At the DFT-r2SCAN level, the Mg-Pd-Cu compound MgPd6Cu5 (Immm) shows a minimum palladium–copper bond distance d_min of 2.57 Å and a minimum magnesium–palladium bond distance d_min of 2.63 Å.